crystal, symmetry, case, method, 50% thermal conductivity accumulation frequency at 100 nm grain size [cm-1], 90% thermal conductivity accumulation frequency at 100 nm grain size [cm-1]
CaLuO(BO3), "Pnma, no. 62", 300 K, r2SCAN, 78, 280